Simulation summary

When Cs2HgGe (space group Cmcm, #63) is calculated with r2SCAN, the volume of the conventional unit cell (16 atoms) is 663.4 Å³.